According to PET-OMAD-S (machine-learned potential), Ca4SO3 (space group Pm-3m) has a Voigt–Reuss–Hill shear modulus of 62.69 GPa, a Hill-averaged Young's modulus of 151.4 GPa, a highest phonon frequency at q = 0 for the cell used in the calculation of 446.1 cm^-1, a νH of 0.207, a longitudinal sound velocity vl (polycrystalline) of 7.409 km/s and a polycrystalline shear wave velocity of 4.502 km/s.

According to GGA-PBEsol, cubic CsHgCl3 (space group Pm-3m) (remark: doubtful) has a Voigt–Reuss–Hill shear modulus of 11.74 GPa, a Hill-averaged Young's modulus of 31.62 GPa, an elastic constant C11 of 54.92 GPa, an elastic constant C12 of 24.19 GPa, an elastic constant C44 of 9.79 GPa and a νH of 0.347.

According to PET-OMAD-S (machine-learned potential), cubic Cr3Mo (space group Fm-3m) has a Voigt–Reuss–Hill shear modulus of 91.66 GPa, a Hill-averaged Young's modulus of 245.2 GPa, a highest phonon frequency at q = 0 for the cell used in the calculation of 281.2 cm^-1, a ΔH_mix from the Im-3m end members Cr and Mo of 48.61 meV per atom, a νH of 0.338 and a longitudinal sound velocity vl (polycrystalline) of 6.612 km/s.

At the PET-OMAD-S (machine-learned potential) level, tetragonal TlCu2Se2 (space group I4/mmm) shows a Voigt–Reuss–Hill shear modulus of 17.41 GPa, a Hill-averaged Young's modulus of 46.18 GPa, an elastic constant C11 of 77.14 GPa, an elastic constant C12 of 33.45 GPa, an elastic constant C13 of 31.41 GPa and an elastic constant C33 of 56.69 GPa.

According to PET-OMat-S (machine-learned potential), tetragonal HfZr2NbO8 (space group P-4m2) has a Voigt–Reuss–Hill shear modulus of 50.48 GPa, a Hill-averaged Young's modulus of 137.5 GPa, an elastic constant C11 of 344.9 GPa, an elastic constant C12 of 207.1 GPa, an elastic constant C13 of 54.48 GPa and an elastic constant C33 of 249.5 GPa.

At the SevenNet-0 (machine-learned potential) level, trigonal TaMoC2 (space group P-3m1) shows a Voigt–Reuss–Hill shear modulus of 113.3 GPa, a Hill-averaged Young's modulus of 302.3 GPa, an elastic constant C11 of 410.3 GPa, an elastic constant C12 of 205.2 GPa, an elastic constant C13 of 241.2 GPa and an elastic constant C33 of 582.7 GPa.

At the LDA level, AlSb (space group F-43m) shows a Voigt–Reuss–Hill shear modulus of 29.65 GPa, a Hill-averaged Young's modulus of 75.63 GPa, an elastic constant C11 of 83.48 GPa, an elastic constant C12 of 42.52 GPa and an elastic constant C44 of 37.98 GPa. Experimentally, it has a shear modulus of 33 GPa (polycrystal, 298 K), a Young's modulus of 79.4 GPa (zincblende, isotropic polycrystal average), a C11 of 89.4 GPa (cubic ZnS structure), a C12 of 43.4 GPa (single crystal, 300 K) and a C44 of 41.6 GPa (cubic ZnS structure).

At the PET-OMat-S (machine-learned potential) level, CsNaCl2 (space group Cmcm) shows a Voigt–Reuss–Hill shear modulus of 6.28 GPa, a Hill-averaged Young's modulus of 16.57 GPa, a νH of 0.318, a longitudinal sound velocity vl (polycrystalline) of 2.848 km/s, a polycrystalline shear wave velocity of 1.470 km/s and a Debye temperature from elastic constants of 153.8 K.

At the PET-OMat-S (machine-learned potential) level, TaTiCo6 (space group P-6m2) shows a Voigt–Reuss–Hill shear modulus of 89.71 GPa, a Hill-averaged Young's modulus of 235.2 GPa, an elastic constant C11 of 342.0 GPa, an elastic constant C12 of 164.6 GPa, an elastic constant C13 of 124.1 GPa and an elastic constant C33 of 356.4 GPa.

According to MACE-MPA-0 (machine-learned potential), RbO3Cl (space group R3m) (remark: doubtful: it relaxed to a cell whose proportions differ from the given one's by over 8%) has a Voigt–Reuss–Hill shear modulus of 10.53 GPa, a Hill-averaged Young's modulus of 26.78 GPa, an elastic constant C11 of 43.71 GPa, an elastic constant C12 of 15.16 GPa, an elastic constant C13 of 14.60 GPa and an elastic constant C33 of 18.27 GPa.

According to PET-OMat-S (machine-learned potential), rhombohedral ordered In0.5Sc0.5N (space group R3m) has a Voigt–Reuss–Hill shear modulus of 47.52 GPa, a Hill-averaged Young's modulus of 126.8 GPa, an elastic constant C11 of 212.2 GPa, an elastic constant C12 of 97.20 GPa, an elastic constant C13 of 78.01 GPa and an elastic constant C33 of 213.3 GPa.

At the MACE-MPA-0 (machine-learned potential) level, hexagonal NbMo3N4 (space group P-6m2) shows a Voigt–Reuss–Hill shear modulus of 194.6 GPa, a Hill-averaged Young's modulus of 501.2 GPa, an elastic constant C11 of 622.9 GPa, an elastic constant C12 of 255.2 GPa, an elastic constant C13 of 244.0 GPa and an elastic constant C33 of 837.4 GPa.

At the PET-MAD-S 1.6 (machine-learned potential) level, trigonal ZrSiC2 (space group P3m1) shows a Voigt–Reuss–Hill shear modulus of 79.30 GPa, a Hill-averaged Young's modulus of 204.2 GPa, an elastic constant C11 of 267.8 GPa, an elastic constant C12 of 90.91 GPa, an elastic constant C13 of 116.0 GPa and an elastic constant C33 of 259.8 GPa.

At the PET-OMAD-S (machine-learned potential) level, cubic ordered Zr0.75Ti0.25C (space group Pm-3m) shows a Voigt–Reuss–Hill shear modulus of 145.4 GPa, a Hill-averaged Young's modulus of 356.4 GPa, a highest phonon frequency at q = 0 for the cell used in the calculation of 564.9 cm^-1, an energy of mixing ΔE_mix (reference states: ZrC and TiC, both in space group Fm-3m) of 66.79 meV per atom, a νH of 0.225 and a longitudinal sound velocity vl (polycrystalline) of 8.038 km/s.

According to PET-OMat-S (machine-learned potential), hexagonal RbSn2AsBr2 (space group P-6m2) has a Voigt–Reuss–Hill shear modulus of 10.27 GPa, a Hill-averaged Young's modulus of 27.09 GPa, an elastic constant C11 of 32.88 GPa, an elastic constant C12 of 19.01 GPa, an elastic constant C13 of 17.83 GPa and an elastic constant C33 of 52.15 GPa.

At the MACE-MPA-0 (machine-learned potential) level, Li6BiSb (space group Pmmn) (2 + 2 superlattice) shows a Voigt–Reuss–Hill shear modulus of 25.31 GPa, a Hill-averaged Young's modulus of 59.37 GPa, a νH of 0.173, a longitudinal sound velocity vl (polycrystalline) of 3.892 km/s, a polycrystalline shear wave velocity of 2.447 km/s and a Debye temperature from elastic constants of 304.4 K.

At the GGA-PBEsol level, rhombohedral KAsS2 (space group R-3m) shows a Voigt–Reuss–Hill shear modulus of 31.71 GPa, a Hill-averaged Young's modulus of 78.51 GPa, an elastic constant C11 of 98.24 GPa, an elastic constant C12 of 21.26 GPa and an elastic constant C13 of 29.96 GPa.

At the GGA-PBEsol level, L10 PdPt (space group P4/mmm) shows a Voigt–Reuss–Hill shear modulus of 71.53 GPa, a Hill-averaged Young's modulus of 196.0 GPa, a highest phonon frequency at q = 0 for the cell used in the calculation of 226.5 cm^-1, a ΔH_mix from the Fm-3m end members Pd and Pt of -30.02 meV per atom, a νH of 0.370 and a longitudinal sound velocity vl (polycrystalline) of 4.519 km/s.

According to PET-OMAD-S (machine-learned potential), rock-salt SrTe (space group Fm-3m) has a Voigt–Reuss–Hill shear modulus of 20.38 GPa, a Hill-averaged Young's modulus of 50.55 GPa, an elastic constant C11 of 80.71 GPa, an elastic constant C12 of 8.36 GPa, an elastic constant C44 of 13.60 GPa and a highest phonon frequency at q = 0 for the cell used in the calculation of 126.3 cm^-1.

At the PET-MAD-S 1.6 (machine-learned potential) level, orthorhombic MoTiGe2Si2 (space group F222) shows a Voigt–Reuss–Hill shear modulus of 122.3 GPa, a Hill-averaged Young's modulus of 291.4 GPa, a νH of 0.192, a longitudinal sound velocity vl (polycrystalline) of 6.941 km/s, a polycrystalline shear wave velocity of 4.287 km/s and a Debye temperature from elastic constants of 579.2 K.

At the GGA-PBEsol level, hexagonal KAuTe (space group P6_3/mmc) shows a Voigt–Reuss–Hill shear modulus of 16.81 GPa, a Hill-averaged Young's modulus of 42.92 GPa, an elastic constant C11 of 96.66 GPa, an elastic constant C12 of 50.04 GPa, an elastic constant C13 of 10.49 GPa and an elastic constant C33 of 27.31 GPa.

According to GGA-PBEsol, matlockite PbFCl has a Voigt–Reuss–Hill shear modulus of 21.28 GPa, a Hill-averaged Young's modulus of 56.89 GPa, an elastic constant C11 of 88.46 GPa, an elastic constant C12 of 46.69 GPa and an elastic constant C13 of 46.06 GPa.

According to PET-OMAD-S (machine-learned potential), B2 CsI has a Voigt–Reuss–Hill shear modulus of 8.13 GPa, a Hill-averaged Young's modulus of 19.92 GPa, an elastic constant C11 of 25.14 GPa, an elastic constant C12 of 5.59 GPa, an elastic constant C44 of 7.18 GPa and a highest phonon frequency at q = 0 for the cell used in the calculation of 66.22 cm^-1. As measured, it has a shear modulus of 7.4 GPa (298 K, Hill average of single-crystal elastic constants, ultrasonic), a Young's modulus of 18 GPa (cubic, polycrystal, 293 K), a C11 of 24.6 GPa (CsCl structure, 298 K, adiabatic), a C12 of 6.61 GPa (CsCl type, single crystal, 298 K) and a C44 of 6.29 GPa (CsCl type, single crystal, 298 K).

According to GGA-PBEsol, tetragonal InBN2 (space group P-4m2) (ε_biax = +0.5% in the (001) plane) has a Voigt–Reuss–Hill shear modulus of 113.4 GPa, a Hill-averaged Young's modulus of 289.2 GPa, an elastic constant C11 of 387.1 GPa, an elastic constant C12 of 72.50 GPa and an elastic constant C13 of 153.2 GPa.